Computed values

According to DFT (r2SCAN), CaCuAs (#194) has a calculated band gap of 0.11 eV.
According to hybrid DFT (HSE06), Cu2HgGeTe2SSe (#8) ([001] axis strained uniaxially by +2.4%) (remark: doubtful) has a calculated band gap of 0.50 eV.
At the DFT-LDA level, LiTiPtTl (#216) shows a calculated band gap of 0.97 eV.
According to DFT-LDA, C28H16S2 (#14) (P = 4.5 GPa) has a calculated band gap of 1.36 eV.
According to HSEsol, HgSb2 (P-3m1) has a calculated band gap of 0.00 eV.
At the DFT (r2SCAN) level, NbPd14Zn (P4/mmm) shows a calculated band gap of 0.00 eV.
According to hybrid DFT (HSE06), TiNb3C2P2 (P3m1) has a calculated band gap of 0.00 eV.
According to hybrid DFT (HSE06), AgInGa4S4Se4 (#111) has a calculated band gap of 1.32 eV.